r2SCAN gives La5Pt [Cm] a magnetisation of 0.010 T and a spin polarisation at Fermi level of -3 %.

r2SCAN gives NpO2(IO3) [Pna2_1] a magnetisation of 0.20 T.

r2SCAN gives Sc6MgAl [P4/mmm] a magnetisation of 0.22 T and a spin polarisation at Fermi level of 52 %.

r2SCAN gives double perovskite strontium iron molybdate [I4/m] a magnetisation of 0.38 T and a spin polarisation at Fermi level of -100 %. Experimentally, Sr2FeMoO6 (I4/m) has a saturation magnetisation of 0.339 T (tetragonal double perovskite, low-temperature limit).

r2SCAN gives ScCoGa3 [Pm-3m] a magnetisation of 0.047 T and a spin polarisation at Fermi level of -7 %.

r2SCAN gives La2ScSn2 [P4/mbm] a magnetisation of 0.044 T and a spin polarisation at Fermi level of -5 %.

r²SCAN+U predicts that KPuV2O8 [C2/m] has a magnetisation of 0.17 T.

r2SCAN predicts that Na3Np2PuS6 [C2/m] has a magnetisation of 0.53 T.

r²SCAN+rVV10 predicts that AmI4 [P-1] has a magnetisation of 0.34 T and a spin polarisation at Fermi level of 100 %.

r2SCAN predicts that K3IrF7 [Cm] has a magnetisation of 0.063 T.

r2SCAN gives Sr2InHfO6 [P21/c] a magnetisation of 0.084 T and a spin polarisation at Fermi level of -100 %.

r²SCAN+rVV10 predicts that Tl2TcOF5 [Fmm2] has a magnetisation of 0.15 T and a spin polarisation at Fermi level of 100 %.

r2SCAN gives Zr2(PO4)3 [R-3c] a magnetisation of 0.044 T and a spin polarisation at Fermi level of -96 %.

r2SCAN predicts that La6Al2Sn [Immm] has a magnetisation of 0.028 T and a spin polarisation at Fermi level of 17 %.

r²SCAN+rVV10 gives La4InSb2 [I-42d] a magnetisation of 0.031 T and a spin polarisation at Fermi level of 10 %.

r2SCAN gives CsIrV2O8 [P-3] a magnetisation of 0.11 T and a spin polarisation at Fermi level of -100 %.